1. Y$_{5}$CuZn$_{4}$ [No. 123]: r²SCAN states at the Fermi level per eV per atom of its element (Y 4d) 1.26, states at the Fermi level per eV per atom of its element (Cu 3d) 0.099, states at the Fermi level per eV per atom of its element (Zn 3d) 0.021
2. rhombohedral SrNiF$_{6}$(11-20) contacted by ε-Ni$_{3}$N(0001): r²SCAN+rVV10 with HSE06 band edges (remark: this method failed a lab check: a barrier's change between two metals on one substrate) electron barrier 0.49 eV, hole barrier 3.34 eV
3. KTmTe$_{2}$ [No. 166]: r²SCAN+rVV10 nearest neighbours (Tm–Te) 3.05 Å, nearest neighbours (K–Te) 3.47 Å
4. Ba$_{2}$Rh$_{2}$SnSi [No. 99]: r²SCAN+rVV10 mean Bader basin volume (Ba) 39.8 Å³, mean Bader basin volume (Rh) 20.8 Å³, mean Bader basin volume (Sn) 31.8 Å³, mean Bader basin volume (Si) 23.7 Å³
5. film of tetragonal Zr$_{2}$Ni(110) on cubic CdSe(100): r²SCAN+rVV10 shortest distance across 2.65 Å, interface dipole -1.27 eV
6. BaMg$_{2}$Si [No. 129]: r²SCAN absorption of a small sphere in water (400 to 700 nm) 13 μm²/μm³, absorption of a small sphere in water (700 to 1350 nm) 5.8 μm²/μm³
7. Cs2Pd2USe4 [C2/m]: r²SCAN+rVV10 states at the Fermi level per eV per atom of its element (Pd 4d) 0.92, states at the Fermi level per eV per atom of its element (U 6d) 0.17, states at the Fermi level per eV per atom of its element (U 5f) 1.43, states at the Fermi level per eV per atom of its element (Se 4p) 0.47
8. PbYb2S4 [Pnma]: r²SCAN+rVV10 energy of formation -1.62 eV/atom
9. LiLaHf2N4 [Cmcm]: r²SCAN energy of formation -1.74 eV/atom
10. Sr$_{2}$Pd$_{4}$ZnGe$_{3}$ [No. 115]: r²SCAN interband ε2 (0.5 eV) 74, interband ε2 (0.75 eV) 47, interband ε2 (1 eV) 32, interband ε2 (1.25 eV) 21, interband ε2 (1.5 eV) 17, interband ε2 (2 eV) 11
11. La3Mn2Sb3O14 [R-3m], La and Mn on each other's sites, charge: 0: r²SCAN+U energy to exchange two nearby atoms 0.60 eV
12. tetragonal HfO$_{2}$, Ce replacing Hf, 1/8 substitution: MACE-MPA-0 (machine-learned potential) substitution energy 0.54 eV
13. CaFe$_{2}$O$_{4}$ [No. 63], for T = 600 K: r²SCAN+U lattice thermal conductivity 3.3 W/(m K), isotopically pure lattice thermal conductivity 3.3 W/(m K), lattice thermal conductivity in 100 nm grains 2.9 W/(m K), lattice thermal diffusivity 0.91 mm²/s, isochoric heat capacity 3.63 MJ/(m³ K), heat capacity weighted anharmonic linewidth percent of frequency 7.2
14. ScInAl$_{2}$N$_{4}$ [No. 166], P replacing N (site 4 of 5), P doping level: 12.5%: HSE calculated gap between filled and empty levels 0.000 eV
15. Ba$_{2}$MgMoO$_{6}$ [No. 225]: r²SCAN density 6.14 g/cm³, energy above competing phases -38 meV/atom, cohesive energy 5.74 eV/atom
16. KSc$_{2}$F$_{7}$ [No. 65], Zr replacing Sc: r²SCAN with HSE06 band edges zero phonon line (hole capture at charge 0) 7.17 eV, relaxation energy (hole capture at charge 0) 1.05 eV, mean phonon energy (hole capture at charge 0) 72 meV, lower bound on the Huang Rhys factor (hole capture at charge 0) 14.7, classical barrier to nonradiative capture (hole capture at charge 0) 8.89 eV, emission peak if radiative (hole capture at charge 0) 6.12 eV
17. Na2CrCl6 [P21/c]: r²SCAN+U energy of formation -1.48 eV/atom
18. LaY$_{11}$ [No. 191]: r²SCAN net moment 0.00 μB/atom
19. alpha′-Ga$_{2}$S$_{3}$ [No. 9], under biaxial strain of +3.6% in the (001) plane, other dimensions fixed: HSE calculated band gap 2.88 eV; vs experimental value: unstrained Ga2S3 (Cc): band gap 3.2 eV
20. Pd$_{8}$Pt$_{2}$Ga [No. 12]: r²SCAN mean interband ε2 from 800 to 2500 nm 67
21. monolayer HfSe$_{2}$ supported on VS$_{2}$: r²SCAN+rVV10 unrelaxed work of separation 0.274 J/m², spacing 3.32 Å, work function of the contact 5.68 eV, change of vacuum level on adding the sheet -0.150 eV
22. Ba$_{6}$Pt$_{2}$PdAu [No. 146], Cu replacing Pt (site 1 of 2), 1/6 substitution: r²SCAN+rVV10 density of states within about 0.4 eV of the Fermi level 0.592 states/eV per atom
23. InMoS$_{3}$ [No. 149]: HSE calculated band gap 1.27 eV
24. Fe4RhPt [Cmmm]: r²SCAN bulk modulus 201 GPa